Computed values

Within r2SCAN with HSE06 band edges, an O_N center in Ba5Si2N6 in #19 (Wyckoff 4a, (x, y, z) = (0.14, 0.56, 0.56), μi fixed by the compound's decomposition products) is found to have a midgap formation energy of 0.31 eV.
Within r2SCAN+rVV10 with HSE06 band edges, Rh vacancy in RhTe6I3 in R-3c (in equilibrium with the phases into which the crystal would decompose) (remark: further charges may be stable) is found to have a midgap formation energy of 1.39 eV.
B on N's site in w-BN in P63mc (in the growth that favours it most) was studied in r2SCAN with HSE06 band edges, where its midgap formation energy equals 4.62 eV.
Within r2SCAN with HSE06 band edges, N on S's site in Ta2Ni3S8 in Pbam (site 4g at 0.01 0.85 0, in the growth that favours it most) is found to have a midgap formation energy of 2.57 eV.
Within r2SCAN with HSE06 band edges, Al on Zn's site in Cu4CdZnSn2S8 in P-42m (in the growth that favours it most) is found to have a midgap formation energy of 0.43 eV.
A H_i center in BeP2 in #15 (at the chemical potential limit most favorable to the defect) was studied in r2SCAN with HSE06 band edges, where its midgap formation energy equals 2.01 eV.
Within r2SCAN+rVV10 with HSE06 band edges, a Cd_Hg center in CdHgS2 in #31 (at the chemical potential limit most favorable to the defect) is found to have a midgap formation energy of -0.09 eV.
Within r2SCAN+rVV10 with HSE06 band edges, a Ge_B center in Sn5BF13 in #14 (at the chemical potential limit most favorable to the defect) is found to have a midgap formation energy of 0.65 eV.
A Ga_N center in GaCa6N5 in #193 (Wyckoff site 6g, x = 0.7, y = 0, z = 0.25, growth conditions minimizing the defect's E_form) was studied in r2SCAN with HSE06 band edges (remark: further charges may be stable), where its midgap formation energy equals 0.83 eV.
A P_Si center in AgLa3SiS7 in #173 (at the chemical potential limit most favorable to the defect) was studied in r2SCAN with HSE06 band edges (remark: further charges may be stable), where its midgap formation energy equals -0.06 eV.
A Tb_i center in Tb2SiCl2 in #164 (at the chemical potential limit most favorable to the defect) was studied in r2SCAN+rVV10 with HSE06 band edges (remark: further charges may be stable), where its midgap formation energy equals 0.89 eV.
A Li_Mg center in Zn3MgSe4 in #121 (at the chemical potential limit most favorable to the defect) was studied in r2SCAN with HSE06 band edges (remark: further charges may be stable), where its midgap formation energy equals 0.02 eV.
A Sn_Bi center in BiPdLa in #216 (at the chemical potential limit most favorable to the defect) was studied in r2SCAN+rVV10 with HSE06 band edges, where its midgap formation energy equals -0.03 eV.
A V_Mg center in PtPd2MgO6 in #65 (in equilibrium with the host's decomposition products) was studied in r2SCAN with HSE06 band edges, where its midgap formation energy equals 2.07 eV.
A Mg_Y center in CuYSe2 in #10 (Wyck. 1a, frac. coords. 0 0 0, most defect-favoring growth limit) was studied in r2SCAN with HSE06 band edges, where its midgap formation energy equals 0.36 eV.
A H_i center in NdB3O6 in #15 (at the chemical potential limit most favorable to the defect) was studied in r2SCAN with HSE06 band edges, where its midgap formation energy equals 1.77 eV.
Within r2SCAN+rVV10 with HSE06 band edges, a V_Cd center in Zn2CdMgTe4 in #121 (at the chemical potential limit most favorable to the defect) is found to have a midgap formation energy of 0.98 eV.
Within r2SCAN+rVV10 with HSE06 band edges, a Mg_In center in GaIn7P8 in #216 (Wyckoff site 24g, x = 0.0, y = 0.25, z = 0.25, growth conditions minimizing the defect's E_form) is found to have a midgap formation energy of 0.52 eV.
Within r2SCAN+rVV10 with HSE06 band edges, a N_S center in GeS2 in #137 (at the chemical potential limit most favorable to the defect) is found to have a midgap formation energy of 2.63 eV.
A Ru_i center in Al2Ru3Si3 in #2 (at the chemical potential limit most favorable to the defect) was studied in r2SCAN with HSE06 band edges, where its midgap formation energy equals 2.73 eV.
Co on Sb's site in BaSb2B2O7 in R32 (in the growth that favours it most) was studied in r2SCAN with HSE06 band edges, where its midgap formation energy equals 2.21 eV.
Within r2SCAN with HSE06 band edges, a N_O center in Ti3Mg2O8 in #186 (2b position, (x, y, z) = (1/3, 2/3, 0.79), growth chemical potentials giving the defect its lowest E_form) (remark: further charges may be stable) is found to have a midgap formation energy of 1.77 eV.
Within r2SCAN+rVV10 with HSE06 band edges, an Er_Cd center in SnCdAg2S4 in #7 (at the chemical potential limit most favorable to the defect) is found to have a midgap formation energy of 0.93 eV.
Within r2SCAN with HSE06 band edges, Ho on the Na site in Na₂LuMoO₄(PO₄) in Ibca (at the chemical potential limit most favorable to the defect) (remark: further charges may be stable) is found to have a midgap formation energy of -0.97 eV.
Within r2SCAN with HSE06 band edges, Li on Pt's site in Li2Pt(IO3)6 in P3 (in equilibrium with the phases into which the crystal would decompose) (remark: further charges may be stable) is found to have a midgap formation energy of 1.38 eV.
Within r2SCAN with HSE06 band edges, a Sn_Sb center in RbSbBrF3 in #2 (at the chemical potential limit most favorable to the defect) is found to have a midgap formation energy of 0.65 eV.
Substitutional vanadium on the Li site in Na2LiN3H6 in #84 (in equilibrium with the host's decomposition products) was studied in r2SCAN with HSE06 band edges (remark: further charges may be stable), where its midgap formation energy equals 1.17 eV.
A Mg_Ga center in Cr2GaRbO8 in #12 (in equilibrium with the host's decomposition products) was studied in r2SCAN with HSE06 band edges, where its midgap formation energy equals 0.64 eV.
Within r2SCAN with HSE06 band edges, a H_i center in calcium ferrite-type In2SrO4 (at the chemical potential limit most favorable to the defect) is found to have a midgap formation energy of -0.10 eV.
A Br_S center in Pt2KS3 in #166 (at the chemical potential limit most favorable to the defect) was studied in r2SCAN with HSE06 band edges, where its midgap formation energy equals 2.20 eV.
Within r2SCAN with HSE06 band edges, Pm on Na's site in NaNdTiO4 in P4/nmm (in the growth that favours it most) (remark: further charges may be stable; The perfect crystal gains by a distortion that a defect or a carrier set off in another calculation, so it is probably unstable at 0 K, and these numbers are for the undistorted form) is found to have a midgap formation energy of -3.02 eV.
Within r2SCAN with HSE06 band edges, In vacancy in AgZn3InS5 in P1 (site 1a at 0.5 0.74 0.2, in the growth that favours it most) (remark: further charges may be stable) is found to have a midgap formation energy of 2.20 eV.